Simulation summary

CaAl2O7B2 (#167), silicon atom occupying an aluminum lattice site (Si_Al), at the chemical potential limit most favorable to the defect
functional: r2SCAN with HSE06 band edges
formation energy in the +1 charge state with the Fermi level at the valence band maximum: -3.43 eV
formation energy in the 0 charge state with the Fermi level at the valence band maximum: 1.62 eV
formation energy in the -1 charge state with the Fermi level at the valence band maximum: 7.89 eV

monoclinic Cu2SiS3 (Cc), Cu vacancy, site 4a at 0 0.09 0, in the growth that favours it most
functional: r2SCAN with HSE06 band edges
formation energy in the 0 charge state with the Fermi level at the valence band maximum: 1.09 eV
formation energy in the -1 charge state with the Fermi level at the valence band maximum: 1.22 eV

SrMgGe (Pnma), interstitial H, in the growth that favours it most
functional: r2SCAN with HSE06 band edges
formation energy in the +1 charge state with the Fermi level at the valence band maximum: 1.02 eV
formation energy in the 0 charge state with the Fermi level at the valence band maximum: 0.84 eV
formation energy in the -1 charge state with the Fermi level at the valence band maximum: 0.85 eV

GaCdPS (#160), magnesium atom occupying a gallium lattice site (Mg_Ga), at the chemical potential limit most favorable to the defect
functional: r2SCAN with HSE06 band edges
formation energy in the 0 charge state with the Fermi level at the valence band maximum: 1.98 eV
formation energy in the -1 charge state with the Fermi level at the valence band maximum: 2.04 eV

BaZnCO3F2 (#176), aluminum atom occupying a zinc lattice site (Al_Zn), at the chemical potential limit most favorable to the defect
functional: r2SCAN with HSE06 band edges
formation energy in the +1 charge state with the Fermi level at the valence band maximum: -3.03 eV
formation energy in the 0 charge state with the Fermi level at the valence band maximum: 3.03 eV
formation energy in the -1 charge state with the Fermi level at the valence band maximum: 9.18 eV

Cu2HgGeTe2Se2 (C2), Al on Ge's site, in the growth that favours it most
functional: r2SCAN+rVV10 with HSE06 band edges
formation energy in the 0 charge state with the Fermi level at the valence band maximum: 0.75 eV
formation energy in the -1 charge state with the Fermi level at the valence band maximum: 0.81 eV

Ruddlesden-Popper Ti2Ca3O7, calcium antisite on the titanium site (Ca_Ti), at the chemical potential limit most favorable to the defect
functional: r2SCAN with HSE06 band edges
formation energy in the -1 charge state with the Fermi level at the valence band maximum: 4.79 eV
formation energy in the -2 charge state with the Fermi level at the valence band maximum: 6.09 eV

CaCrO4 (calcium chromate(VI)) (#141), chromium vacancy (V_Cr), at the chemical potential limit most favorable to the defect
functional: r2SCAN with HSE06 band edges
formation energy in the +2 charge state with the Fermi level at the valence band maximum: 2.13 eV
formation energy in the +1 charge state with the Fermi level at the valence band maximum: 2.77 eV
formation energy in the 0 charge state with the Fermi level at the valence band maximum: 5.63 eV
formation energy in the -1 charge state with the Fermi level at the valence band maximum: 9.43 eV
formation energy in the -2 charge state with the Fermi level at the valence band maximum: 13.15 eV

BiIn3S4 (Cc, #9), Er substituting for In, 4a site at x = 0.28, y = 0.08, z = 0.63, growth conditions giving the lowest defect formation energy
functional: r2SCAN+rVV10 with HSE06 band edges
remark: further charges may be stable
formation energy in the 0 charge state with the Fermi level at the valence band maximum: 0.55 eV

In2Ge2O7 (indium digermanate) (#227), germanium antisite on the indium site (Ge_In), at the chemical potential limit most favorable to the defect
functional: r2SCAN with HSE06 band edges
remark: further charges may be stable
formation energy in the +1 charge state with the Fermi level at the valence band maximum: -1.17 eV
formation energy in the -1 charge state with the Fermi level at the valence band maximum: 4.81 eV

delafossite copper(I) aluminate (#166), hydrogen interstitial (H_i), at the chemical potential limit most favorable to the defect
functional: r2SCAN with HSE06 band edges
formation energy in the 0 charge state with the Fermi level at the valence band maximum: 1.84 eV
formation energy in the -1 charge state with the Fermi level at the valence band maximum: 4.30 eV

polar orthorhombic zirconium oxide, arsenic atom occupying a zirconium lattice site (As_Zr), at the chemical potential limit most favorable to the defect
functional: r2SCAN with HSE06 band edges
formation energy in the +1 charge state with the Fermi level at the valence band maximum: -1.03 eV
formation energy in the 0 charge state with the Fermi level at the valence band maximum: 1.82 eV
formation energy in the -1 charge state with the Fermi level at the valence band maximum: 3.92 eV

ScSe2 (#12), nitrogen atom occupying a selenium lattice site (N_Se), most favourable growth environment for this defect, position 4i, (x, y, z) = (0.19, 0, 0.72)
functional: r2SCAN with HSE06 band edges
remark: further charges may be stable
formation energy in the -1 charge state with the Fermi level at the valence band maximum: 2.76 eV

HgCu2SiTe3S (#8), cobalt atom occupying a copper lattice site (Co_Cu), at the chemical potential limit most favorable to the defect
functional: r2SCAN+rVV10 with HSE06 band edges
remark: further charges may be stable
formation energy in the +1 charge state with the Fermi level at the valence band maximum: 0.78 eV
formation energy in the 0 charge state with the Fermi level at the valence band maximum: 1.16 eV

BeAg2SiSe4 (#82), aluminum atom occupying a silicon lattice site (Al_Si), at the chemical potential limit most favorable to the defect
functional: r2SCAN with HSE06 band edges
formation energy in the 0 charge state with the Fermi level at the valence band maximum: 0.90 eV
formation energy in the -1 charge state with the Fermi level at the valence band maximum: 1.09 eV

β-tellurium(VI) oxide, fluorine atom occupying an oxygen lattice site (F_O), in equilibrium with the competing phases the host would decompose into
functional: r2SCAN with HSE06 band edges
remark: further charges may be stable
formation energy in the +1 charge state with the Fermi level at the valence band maximum: -1.74 eV
formation energy in the 0 charge state with the Fermi level at the valence band maximum: 1.15 eV